Zr2As5 (space group Cmcm) by r2SCAN+rVV10 => imaginary part of the interband dielectric function at 3 eV 15, imaginary part of the interband dielectric function at 5 eV 12
SnIn<sub>2</sub>Ag<sub>8</sub> (space group C2/m) by r²SCAN => imaginary part of the interband dielectric function at 0.5 eV 96, imaginary part of the interband dielectric function at 0.75 eV 45, imaginary part of the interband dielectric function at 1 eV 29, imaginary part of the interband dielectric function at 1.25 eV 23, imaginary part of the interband dielectric function at 1.5 eV 19, imaginary part of the interband dielectric function at 2 eV 15
AlZn (space group R-3m) by r²SCAN => imaginary part of the interband dielectric function at 0.5 eV 34, imaginary part of the interband dielectric function at 0.75 eV 35, imaginary part of the interband dielectric function at 1 eV 45, imaginary part of the interband dielectric function at 1.25 eV 23, imaginary part of the interband dielectric function at 1.5 eV 17, imaginary part of the interband dielectric function at 2 eV 31
ZnRh<sub>3</sub>Y<sub>2</sub> (space group R-3m) by r²SCAN => imaginary part of the interband dielectric function at 3 eV 13, imaginary part of the interband dielectric function at 5 eV 6.3
Au<sub>4</sub>AgCu<sub>2</sub> (space group Pbam) by r²SCAN => imaginary part of the interband dielectric function at 0.5 eV 33, imaginary part of the interband dielectric function at 0.75 eV 39, imaginary part of the interband dielectric function at 1 eV 27, imaginary part of the interband dielectric function at 1.25 eV 16, imaginary part of the interband dielectric function at 1.5 eV 9.9, imaginary part of the interband dielectric function at 2 eV 8.9
NiNTe (space group P2<sub>1</sub>/c) by r2SCAN+rVV10 => imaginary part of the interband dielectric function at 0.5 eV 6.9, imaginary part of the interband dielectric function at 0.75 eV 10, imaginary part of the interband dielectric function at 1 eV 8.9, imaginary part of the interband dielectric function at 1.25 eV 7.9, imaginary part of the interband dielectric function at 1.5 eV 10, imaginary part of the interband dielectric function at 2 eV 7.0
Ba2AuIn (space group P4/mmm) by r²SCAN => imaginary part of the interband dielectric function at 3 eV 4.5, imaginary part of the interband dielectric function at 5 eV 4.6
Mn<sub>2</sub>WV (space group P4/mmm) by r²SCAN => imaginary part of the interband dielectric function at 3 eV 22, imaginary part of the interband dielectric function at 5 eV 14
Pt<sub>3</sub>PdCa<sub>4</sub> (space group P4/mmm) by r²SCAN => imaginary part of the interband dielectric function at 3 eV 4.9, imaginary part of the interband dielectric function at 5 eV 3.8
ordered Ta<sub>0.5</sub>Nb<sub>0.5</sub>Te<sub>2</sub> (space group P-6m2) by r2SCAN+rVV10 => imaginary part of the interband dielectric function at 0.5 eV 3.1, imaginary part of the interband dielectric function at 0.75 eV 9.2, imaginary part of the interband dielectric function at 1 eV 5.5, imaginary part of the interband dielectric function at 1.25 eV 5.4, imaginary part of the interband dielectric function at 1.5 eV 6.0, imaginary part of the interband dielectric function at 2 eV 6.5
Ir<sub>2</sub>VTa (space group P4/mmm) by r²SCAN => imaginary part of the interband dielectric function at 0.5 eV 71, imaginary part of the interband dielectric function at 0.75 eV 31, imaginary part of the interband dielectric function at 1 eV 27, imaginary part of the interband dielectric function at 1.25 eV 25, imaginary part of the interband dielectric function at 1.5 eV 26, imaginary part of the interband dielectric function at 2 eV 21
ordered LaPd<sub>2</sub>In<sub>0.5</sub>Ga<sub>0.5</sub> (space group P-3m1) by r²SCAN => imaginary part of the interband dielectric function at 3 eV 9.8, imaginary part of the interband dielectric function at 5 eV 7.3
Rh3InSnS2 (space group R-3m) by r²SCAN => imaginary part of the interband dielectric function at 3 eV 11, imaginary part of the interband dielectric function at 5 eV 9.6
HgNi<sub>4</sub>Np (space group F-43m) by r²SCAN => imaginary part of the interband dielectric function at 0.5 eV 65, imaginary part of the interband dielectric function at 0.75 eV 54, imaginary part of the interband dielectric function at 1 eV 48, imaginary part of the interband dielectric function at 1.25 eV 42, imaginary part of the interband dielectric function at 1.5 eV 35, imaginary part of the interband dielectric function at 2 eV 25
Ga<sub>6</sub>Tb (space group P4/nbm) by r²SCAN => imaginary part of the interband dielectric function at 0.5 eV 29, imaginary part of the interband dielectric function at 0.75 eV 38, imaginary part of the interband dielectric function at 1 eV 43, imaginary part of the interband dielectric function at 1.25 eV 44, imaginary part of the interband dielectric function at 1.5 eV 45, imaginary part of the interband dielectric function at 2 eV 36
NiPtS4 (space group C2/m) by r2SCAN+rVV10 => imaginary part of the interband dielectric function at 3 eV 14, imaginary part of the interband dielectric function at 5 eV 5.2
Al<sub>6</sub>CoGe<sub>2</sub> (space group P-62m) by r²SCAN => imaginary part of the interband dielectric function at 0.5 eV 19, imaginary part of the interband dielectric function at 0.75 eV 42, imaginary part of the interband dielectric function at 1 eV 40, imaginary part of the interband dielectric function at 1.25 eV 22, imaginary part of the interband dielectric function at 1.5 eV 27, imaginary part of the interband dielectric function at 2 eV 40
Ga<sub>3</sub>AuLa<sub>4</sub> (space group Pmm2) by r²SCAN => imaginary part of the interband dielectric function at 0.5 eV 63, imaginary part of the interband dielectric function at 0.75 eV 41, imaginary part of the interband dielectric function at 1 eV 31, imaginary part of the interband dielectric function at 1.25 eV 24, imaginary part of the interband dielectric function at 1.5 eV 20, imaginary part of the interband dielectric function at 2 eV 20
Ti<sub>4</sub>ON<sub>3</sub> (space group Pm-3m) by r²SCAN => imaginary part of the interband dielectric function at 3 eV 2.0, imaginary part of the interband dielectric function at 5 eV 4.9
GaNiY<sub>2</sub> (space group P4/mmm) by r²SCAN => imaginary part of the interband dielectric function at 3 eV 14, imaginary part of the interband dielectric function at 5 eV 6.8
SnZn<sub>2</sub>Rh<sub>4</sub>Hf (space group P4/mmm) by r²SCAN => imaginary part of the interband dielectric function at 0.5 eV 43, imaginary part of the interband dielectric function at 0.75 eV 34, imaginary part of the interband dielectric function at 1 eV 23, imaginary part of the interband dielectric function at 1.25 eV 23, imaginary part of the interband dielectric function at 1.5 eV 22, imaginary part of the interband dielectric function at 2 eV 23
Sn<sub>4</sub>AuSeS<sub>2</sub> (space group P2/m) by r²SCAN => imaginary part of the interband dielectric function at 3 eV 16, imaginary part of the interband dielectric function at 5 eV 5.7
AlZn<sub>4</sub>Ag<sub>3</sub>Sr<sub>2</sub> (space group P-4m2) by r²SCAN => imaginary part of the interband dielectric function at 0.5 eV 93, imaginary part of the interband dielectric function at 0.75 eV 49, imaginary part of the interband dielectric function at 1 eV 38, imaginary part of the interband dielectric function at 1.25 eV 29, imaginary part of the interband dielectric function at 1.5 eV 21, imaginary part of the interband dielectric function at 2 eV 13
Cu<sub>6</sub>BaP<sub>4</sub> (space group I4/mmm) by r²SCAN => imaginary part of the interband dielectric function at 0.5 eV 58, imaginary part of the interband dielectric function at 0.75 eV 35, imaginary part of the interband dielectric function at 1 eV 31, imaginary part of the interband dielectric function at 1.25 eV 17, imaginary part of the interband dielectric function at 1.5 eV 9.4, imaginary part of the interband dielectric function at 2 eV 1.4